{"formula": "YAgSeS", "sg": "#4", "xc": "r²SCAN", "remark": "signs depend on the cell's orientation", "EO coefficient r22 [pm/V]": 1.00, "EO coefficient r61 [pm/V]": -0.81, "EO coefficient r43 [pm/V]": 0.77, "EO coefficient r52 [pm/V]": 0.58, "EO coefficient r63 [pm/V]": 0.57, "EO coefficient r32 [pm/V]": 0.41}
{"formula": "Ti2RuPdSb2", "sg": "I-42d", "xc": "r²SCAN", "remark": "signs depend on the cell's orientation", "EO coefficient r63 [pm/V]": 1.68, "EO coefficient r41 [pm/V]": 1.32}
{"formula": "magnesium aluminum oxide (MgAl6O10)", "sg": "#8", "xc": "r²SCAN", "remark": "signs depend on the cell's orientation", "EO coefficient r42 [pm/V]": -0.01, "EO coefficient r53 [pm/V]": -0.01, "EO coefficient r62 [pm/V]": 0.00, "EO coefficient r21 [pm/V]": 0.00}
{"formula": "Ag2HgSiS4", "sg": "#31", "xc": "r²SCAN", "remark": "signs depend on the cell's orientation", "EO coefficient r33 [pm/V]": -7.29, "EO coefficient r13 [pm/V]": 4.85, "EO coefficient r51 [pm/V]": 3.51, "EO coefficient r23 [pm/V]": 3.18, "EO coefficient r42 [pm/V]": 2.65}
{"formula": "NH4BAsO4F", "sg": "#9", "xc": "r²SCAN and r²SCAN+rVV10", "remark": "signs depend on the cell's orientation", "EO coefficient r31 [pm/V]": -1.89, "EO coefficient r42 [pm/V]": -1.39, "EO coefficient r33 [pm/V]": 1.33, "EO coefficient r53 [pm/V]": -1.27, "EO coefficient r21 [pm/V]": 1.17, "EO coefficient r62 [pm/V]": 1.04}
{"formula": "NH4Be2(BO3)F2", "sg": "R3", "xc": "r²SCAN and r²SCAN+rVV10", "remark": "signs depend on the cell's orientation", "EO coefficient r33 [pm/V]": -0.85, "EO coefficient r22 [pm/V]": -0.73, "EO coefficient r11 [pm/V]": 0.66, "EO coefficient r51 [pm/V]": -0.41, "EO coefficient r13 [pm/V]": 0.15, "EO coefficient r41 [pm/V]": -0.15}
{"formula": "indium selenide (InSe3)", "sg": "#1", "xc": "r²SCAN and r²SCAN+rVV10", "remark": "signs depend on the cell's orientation", "EO coefficient r53 [pm/V]": 1.01, "EO coefficient r41 [pm/V]": 0.86, "EO coefficient r31 [pm/V]": 0.75, "EO coefficient r61 [pm/V]": -0.72, "EO coefficient r12 [pm/V]": 0.38, "EO coefficient r52 [pm/V]": 0.26}
{"formula": "silver gallium sulfide (AgGa5S8)", "sg": "#111", "xc": "r²SCAN", "remark": "signs depend on the cell's orientation", "EO coefficient r41 [pm/V]": 2.39, "EO coefficient r63 [pm/V]": 1.90}
{"formula": "MgHg2Se2S", "sg": "#36", "xc": "r²SCAN and r²SCAN+rVV10", "remark": "signs depend on the cell's orientation", "EO coefficient r33 [pm/V]": -11.8, "EO coefficient r23 [pm/V]": 5.95, "EO coefficient r42 [pm/V]": 4.94, "EO coefficient r13 [pm/V]": 4.55, "EO coefficient r51 [pm/V]": 3.72}
{"formula": "zinc beryllium telluride (ZnBe3Te4)", "sg": "#215", "xc": "r²SCAN", "remark": "signs depend on the cell's orientation", "EO coefficient r41 [pm/V]": -0.75}
{"formula": "γ-SeO2", "sg": "Pmc21", "xc": "r²SCAN and r²SCAN+rVV10", "remark": "signs depend on the cell's orientation", "EO coefficient r51 [pm/V]": 9.69, "EO coefficient r33 [pm/V]": 8.50, "EO coefficient r13 [pm/V]": 3.19, "EO coefficient r42 [pm/V]": 2.41, "EO coefficient r23 [pm/V]": -0.37}
{"formula": "MnP4", "sg": "Cc", "xc": "r²SCAN", "remark": "signs depend on the cell's orientation", "EO coefficient r33 [pm/V]": -1.48, "EO coefficient r31 [pm/V]": -0.84, "EO coefficient r53 [pm/V]": -0.84, "EO coefficient r11 [pm/V]": -0.63, "EO coefficient r23 [pm/V]": -0.44, "EO coefficient r42 [pm/V]": -0.36}
{"formula": "Al3AsSe3", "sg": "Cm", "xc": "r²SCAN and r²SCAN+rVV10", "remark": "signs depend on the cell's orientation", "EO coefficient r42 [pm/V]": 1.60, "EO coefficient r11 [pm/V]": -1.41, "EO coefficient r23 [pm/V]": 0.98, "EO coefficient r31 [pm/V]": 0.98, "EO coefficient r53 [pm/V]": 0.84, "EO coefficient r51 [pm/V]": -0.76}
{"formula": "TeOF2", "sg": "#4", "xc": "r²SCAN and r²SCAN+rVV10", "remark": "signs depend on the cell's orientation", "EO coefficient r32 [pm/V]": 10.7, "EO coefficient r12 [pm/V]": 5.85, "EO coefficient r52 [pm/V]": -3.75, "EO coefficient r43 [pm/V]": 2.00, "EO coefficient r22 [pm/V]": 1.53, "EO coefficient r63 [pm/V]": -0.95}